At the LDA level, Mg2Y2HgAu3 (space group I4mm) shows a N(E) within ~0.2 eV of EF of 0.530 states/eV per atom.
According to HSE06 with spin–orbit coupling, monoclinic SnSrS₂ (space group P2₁/c, monoclinic) has an intrinsic conductivity per unit relaxation time (σ/τ) along the best-conducting principal axis at T = 900 K of 0.00014 ×10¹⁸ per Ω m s, an undoped conductivity-to-relaxation-time ratio in the second most conductive principal direction at 900 K of 6.3e-05 ×10¹⁸ per Ω m s and a σ/τ (no doping, third principal direction, T = 900 K) of 6e-05 ×10¹⁸ per Ω m s.
According to r2SCAN, orthorhombic Mo₂Ca₃Ba₃N₈ (space group P2₁2₁2₁, orthorhombic) has a hole effective mass along a of 4.9 mₑ, a hole effective mass along the c axis of 7.7 mₑ and a m*h,b of 14 mₑ.
At the r2SCAN level, rhombohedral Zn₄MgSc₂Ca (space group R-3m, rhombohedral) shows a position of the reflectivity dip of 450 nm and a R at the reflectance dip of 49 %.
According to HSE06, monoclinic TiCuF₆ (space group C2/c, monoclinic) has a largest magnitude of the magnetisation integrated over one Cu-centred atomic sphere of 0.85 Bohr magnetons.
At the r2SCAN level, triclinic Ti₁₀CuN₈ (space group P1, triclinic) shows a volume of 10.5 A^3/atom.
At the r2SCAN level, orthorhombic SnGaLa₂ (space group Amm2, orthorhombic) shows an electronic density of states N(EF) with SO coupling of 0.45 per eV per atom.
At the r2SCAN+rVV10 level, C8H10O8 (space group P21/c) shows a nearest-neighbour H–O distance of 0.98 Å, a nearest-neighbour C–H distance of 1.08 Å, a nearest-neighbour C–O distance of 1.25 Å and a NN C–C separation of 1.39 Å.
According to r2SCAN, the (001) surface of Ba4Mg(CN2)4F2 (space group P21/c) (ending in BaN2 over C, from the bulk band edges) has a surface ionization energy of 4.43 eV.
At the PET-MAD-S 1.6+D3(BJ) (machine-learned potential) level, CsLaZnF6 (space group P312) shows a bulk modulus B of 29 GPa.
At the r2SCAN level, hexagonal TaAuS₂ (space group P-6m2, hexagonal) shows a g(EF) of 0.091 per eV per atom.
At the r2SCAN+rVV10 and r2SCAN level, ZnBeTe2 (space group Cm) shows a single-crystal elastic constant C46 of -2.6 GPa.
At the r2SCAN level, cubic Fe₂MnSi (space group Fm-3m, cubic) shows a N(E) within ~0.4 eV of EF of 0.685 states/eV per atom, an electron spin polarization in an energy window around EF of 91.23 % and a highest spin moment of any atom of 2.789 Bohr magnetons.
According to r2SCAN, hexagonal ZnNi₃Ca₂ (space group P6₃/mmc, hexagonal) has a Ca 3d projected DOS at the Fermi level (states/eV per Ca atom) of 0.40, a Ni 3d projected DOS at the Fermi level (states/eV per Ni atom) of 0.57 and a Zn 3d projected DOS at the Fermi level (states/eV per Zn atom) of 0.010.
According to r2SCAN, monoclinic Ga₄Cu₂Y₃ (space group C2/m, monoclinic) has an interband contribution to ε2 at 0.5 eV of 56, an interband contribution to ε2 at 0.75 eV of 30, an interband contribution to ε2 at 1 eV of 35, an interband contribution to ε2 at 1.25 eV of 25, an interband contribution to ε2 at 1.5 eV of 24 and an interband contribution to ε2 at 2 eV of 13.
According to r2SCAN+rVV10, orthorhombic ZnY₂Sb (space group Amm2, orthorhombic) has an E_f of -0.85 eV per atom.
At the r2SCAN+rVV10 level, glassy ZrO₂-TiO₂-HfO₂-Al₂O₃ (molar ratio 35.5:32.3:24.7:7.5) (remark: a learned potential made the glass) shows a density of 5.70 g/cm3.
According to r2SCAN+rVV10 shifted to the HSE06 gap, tetragonal Cs₃Ge₂Br₅Cl₂ (space group I4/mmm, tetragonal) has a refractive index n (λ → ∞) of 2.30, a high-frequency dielectric constant of 5.31, a n at 589 nm of 2.71, a birefringence in the long-wavelength limit of 0.389, a birefringence Δn at 589 nm of 0.775 and a direct absorption onset at α = 1 μm⁻¹ of 1.41 eV.
At the r2SCAN level, tetragonal SnCs₂Cl₃I (space group I4mm, tetragonal) (remark: doubtful) shows a lowest zone-center optical phonon frequency (negative if imaginary) of -55.59 cm^-1.
At the r2SCAN level, trigonal Mn₂SrF₆ (space group P-31m, trigonal) shows a lowest zone-center optical phonon frequency (negative if imaginary) of 79.03 cm^-1.
At the HSE06 level, Tm on Sr's site in SrCuSeF (space group P4/nmm) (remark: further charges may be stable; 4f levels left out) shows an E(0/1+) - E_VBM of 2.46 eV and an E_CBM - E(0/1+) of 0.03 eV.
At the HSE06 level, monoclinic RuEu₂LiO₆ (space group P2₁/c, monoclinic) shows a calculated band gap of 2.52 eV.
At the r2SCAN level, tetragonal Mg₂Li₂RbF₇ (space group I4/mmm, tetragonal) shows an average net Bader charge per Rb atom of 0.89 e, an average net Bader charge per Li atom of 0.92 e, an average net Bader charge per Mg atom of 1.79 e and an average net Bader charge per F atom of -0.90 e.
At the AM05 level, hexagonal GaNbTiC (space group P-6m2, hexagonal) shows a volume of 13.6 A^3/atom.